Calculations on Al2PSb (space group P-4m2, No. 115) with PBE+D3(BJ) yield a unit-cell volume (4 atoms) of 97.26 Å³.
With r²SCAN, we obtain for C4CdMgN4S4 (space group P21, No. 4) a unit cell volume of 815.1 Å³, a number of formula units Z of 2 and a volume per atom of 29.11 Å³.
Calculations on half-Heusler NiSnV with r²SCAN yield a volume of the unit cell of 202.6 Å³ and a number of formula units Z of 4.
With r²SCAN, we obtain for GaPa2Tc (space group Fm-3m, No. 225) a volume of the conventional unit cell (16 atoms) of 333.8 Å³.
With PBEsol, we obtain for C4GeS2SiTi8 (space group Imm2, No. 44) a volume of the unit cell of 399.1 Å³, a number of formula units Z of 2 and a volume per atom of 12.47 Å³.
With SCAN+rVV10, we obtain for CaGeS4Tl2 (space group I-42m, No. 121) a unit cell volume (Z = 2) of 399.8 Å³.
With r²SCAN, we obtain for spinel MgSc2Se4 (space group Fd-3m) a unit cell volume (56 atoms) of 1396 Å³.
Calculations on Al2TiZr (space group P4/mmm, No. 123) with PET-OMat-S (machine-learned potential) yield a volume of the conventional unit cell of 71.20 Å³ and a number of formula units Z of 1.
Calculations on Al4CuRu (space group R-3m, No. 166) with r²SCAN yield a volume of the conventional unit cell (hexagonal axes) of 292.8 Å³ and a number of formula units Z of 3.
With rev-vdW-DF2, we obtain for S4Se2Sn2W (space group P3m1, No. 156) a unit-cell volume of 202.3 Å³, a number of atoms in the cell of 9 and a volume per atom of 22.47 Å³.
Calculations on Mo3Si2V3 (space group R32, No. 155) with r²SCAN yield a conventional cell volume (hexagonal axes) of 326.6 Å³ and a number of formula units Z of 3.
Calculations on Au4K4SiSn (space group C2, No. 5) with PBEsol yield a unit-cell volume of 548.5 Å³ and a number of formula units Z of 2.